Computed values

KSi3As3 (Pbam)
functional: r²SCAN
high-frequency dielectric constant ε∞ (r2SCAN): 7.54

PuBO3 (P21/m)
functional: r²SCAN+U
shortest B–O distance: 1.37 Å
shortest Pu–O distance: 2.35 Å